At the DD-RSH-CAM level, nitrogen replacing selenium in silver indium aluminum selenide (Ag₂InAlSe₄) (#82) shows a (0/-) level relative to the valence band maximum of 0.57 eV and a (0/-) level's depth below the conduction band minimum of 1.53 eV.
According to HSE06, indium replacing tantalum in glassy Ta₂O₅ (arithmetic mean over sites) (remark: this method failed its lab check; a learned potential made the glass) has a (3-/4-) level relative to the valence band maximum of 4.01 eV, a (3-/4-) level's depth below the conduction band minimum of 0.87 eV, a (0/2-) level relative to the valence band maximum of 1.89 eV, a (0/2-) level's depth below the conduction band minimum of 2.99 eV, a (2-/4-) level relative to the valence band maximum of 4.38 eV and a (2-/4-) level's depth below the conduction band minimum of 0.50 eV.
According to HSE06, lithium replacing cadmium in mercury cadmium selenide (HgCd₃Se₄) (#31) (at (0, 0.83, 0.5), Wyckoff 2a) has a (0/-) level relative to the valence band maximum of 0.05 eV and a (0/-) level's depth below the conduction band minimum of 1.09 eV.
According to DD-RSH-CAM, an oxygen vacancy in strontium scandium oxide (Sr₃Sc₂O₆) (#139) (8g (0, 0.5, 0.08)) (remark: further charges may be stable) has a (2+/+) level relative to the valence band maximum of 3.88 eV, a (2+/+) level's depth below the conduction band minimum of 1.64 eV, a (+/0) level relative to the valence band maximum of 4.51 eV and a (+/0) level's depth below the conduction band minimum of 1.01 eV.
At the HSE06 level, Ni on Zn's site in CdZnSe2 (P-4m2) shows a (0/-) level relative to the valence band maximum of 1.79 eV and a (0/-) level's depth below the conduction band minimum of 0.05 eV.
At the PBE0 level, a complex of carbon replacing boron and silicon replacing boron in c-BN (remark: at or just beyond a band edge in HSE06) shows a (0/-) level relative to the valence band maximum of 6.20 eV and a (0/-) level's depth below the conduction band minimum of 0.36 eV.
According to HSE06, N on O's site in Ba4Bi2O (I4mm) has a (0/-) level relative to the valence band maximum of 0.00 eV and a (0/-) level's depth below the conduction band minimum of 1.07 eV.
At the HSE06 level, silicon replacing aluminum in β-AgAlO₂ shows a (+/0) level relative to the valence band maximum of 2.32 eV and a (+/0) level's depth below the conduction band minimum of 0.07 eV.